Calculated properties

With r2SCAN+rVV10, we obtain for lithium chromium protactinium telluride (Li₃Cr₂PaTe₆) (C2/m) a saturation magnetic polarisation J_s of 0.31 T and a spin polarisation at the Fermi level of 100 %.
With r2SCAN+U, we obtain for calcium plutonium vanadium oxide (CaPuV₂O₈) (I4̄m2) a saturation magnetic polarisation J_s of 0.29 T.
With DFT-r2SCAN, we obtain for MgFeIr₂ intermetallic (P4/mmm) a saturation magnetic polarisation J_s of 0.88 T and a spin polarisation at the Fermi level of 59 %.
Calculations on KMgPuBr6 (P-31c) with r2SCAN+U yield a saturation magnetic polarisation J_s of 0.18 T.
With DFT-r2SCAN, we obtain for Cu₆InO₈Cl (Fm3̄m) a saturation magnetic polarisation J_s of 0.12 T and a spin polarisation at the Fermi level of 90 %.
With DFT-r2SCAN, we obtain for Rb₃Np(PO₄)₂ (C2/m) a saturation magnetic polarisation J_s of 0.20 T.
Calculations on YCoZn intermetallic (Amm2) with DFT-r2SCAN yield a saturation magnetic polarisation J_s of 0.020 T and a spin polarisation at the Fermi level of -18 %.
With DFT-r2SCAN, we obtain for NaAmO₂(CO₃) (P6₃/mmc) a saturation magnetic polarisation J_s of 0.45 T.
With DFT-r2SCAN, we obtain for Ca2MnPd3Sb4 (P-4m2) a saturation magnetic polarisation J_s of 0.20 T and a spin polarisation at the Fermi level of -13 %.
With DFT-r2SCAN, we obtain for Ru₅Sn₇ intermetallic (I4mm) a saturation magnetic polarisation J_s of 0.018 T and a spin polarisation at the Fermi level of -6 %.
Calculations on Eu₃Rh₄Al₁₂ intermetallic (P6₃/mmc) with DFT-r2SCAN yield a saturation magnetic polarisation J_s of 0.77 T and a spin polarisation at the Fermi level of 64 %.
Calculations on LaZrCu₂ intermetallic (P4/mmm) with DFT-r2SCAN yield a saturation magnetic polarisation J_s of 0.12 T and a spin polarisation at the Fermi level of 34 %.
Calculations on TaNi₁₂Ga₃ intermetallic (P4/mmm) with DFT-r2SCAN yield a saturation magnetic polarisation J_s of 0.12 T and a spin polarisation at the Fermi level of -67 %.
Calculations on C₂H₁₄CuF₈N₂O₄V₂ (P1̄) with r2SCAN+U+rVV10 yield a saturation magnetic polarisation J_s of 0.040 T.
Calculations on Rh₂AsO₆ (Pnnm) with DFT-r2SCAN yield a saturation magnetic polarisation J_s of 0.12 T and a spin polarisation at the Fermi level of -98 %.
Calculations on ZrNbFe₄ intermetallic (F4̄3m) with DFT-r2SCAN yield a saturation magnetic polarisation J_s of 1.03 T and a spin polarisation at the Fermi level of 24 %.